crystal & symmetry & system & method & result \\
\hline
Sn$_2$GeSe$_6$ & P$\bar{3}$1m & +1.2% biaxial strain in the (0001) plane & DFT-LDA & lowest ω$_{opt}$(Γ) (< 0 if imaginary) 54.87 cm-1 \\
silver aluminum oxide (AgAlO$_2$) & P6$_3$/mmc & - & GGA-PBEsol & lowest ω$_{opt}$(Γ) (< 0 if imaginary) 48.55 cm-1; mean phonon thermal conductivity κ$_{ph}$ at a temperature of 300 K 41.90 W/m·K; κ$_L$ (⊥ c, 300 K) 45.50 W/m·K; c-axis lattice thermal conductivity at room temperature 34.71 W/m·K; orientation-averaged phonon thermal conductivity at room temperature for isotopically pure material 42.44 W/m·K \\